{"compound": "intermetallic NiAu", "space_group": "R-3m", "method": "r²SCAN", "volume per atom [Å3/atom]": 14.5}
{"compound": "zirconium niobium telluride (ZrNbTe4)", "space_group": "C2/m", "system": "(100) surface", "method": "rev-vdW-DF2", "electron work function [eV]": 4.89}
{"compound": "silver scandium protactinium sulfide (AgScPaS4)", "space_group": "Imma", "method": "HSE06", "calculated band gap [eV]": 1.51}
{"compound": "R3m BaTiO3(11-20) on a F-43m InSb(110) substrate", "method": "r2SCAN+rVV10", "separation work [J m⁻²]": 0.604, "smallest cross-interface atomic separation [Å]": 2.13, "interface dipole potential step ΔV [eV]": -0.651}
{"compound": "CsCl-type ScAu (110)", "system": "terminated by ScAu over ScAu", "method": "r²SCAN", "direction-averaged surface stress (tensile positive) [N/m]": 2.1}
{"compound": "Ti3Co4Ag", "space_group": "R-3m", "system": "on the lattice of Ti3Co4Cu", "method": "GGA-PBEsol", "bulk modulus B [GPa]": 246}
{"compound": "cobalt chromium hydride (CoCrH6)", "space_group": "R-3", "method": "AM05", "highest spin moment of any atom [Bohr magnetons]": 2.190}
{"compound": "magnesium hafnium nitride (MgHf3N4)", "space_group": "I4/mmm", "system": "uniaxially strained by +2.25% along [001], zero transverse strain", "method": "PET-MAD-S 1.6 (machine-learned potential)", "strain energy [meV per atom]": 8.229, "uniaxial stress (+ tensile, − compressive) [GPa]": 9.799}